Simulation summary

Formula, Space group, Theory, Result
CaSrBa₂P₂O, "Cmme, orthorhombic", AM05, volume of the conventional unit cell 744.4 Å³; number of formula units Z 4; volume per atom 26.59 Å³
LaTaP2, R-3m, r2SCAN-L, "unit cell volume (hexagonal axes, Z = 3) 246.5 Å³"
La2Rh4NiPtB2, I4/mmm, GGA-PBEsol, unit cell volume 299.6 Å³; number of atoms in the cell 20
Ba₂Ag₃Ga intermetallic, "Pmm2, orthorhombic", MACE-MPA-0 (machine-learned potential), cell volume V 181.4 Å³; number of atoms in the cell 6; volume per atom 30.23 Å³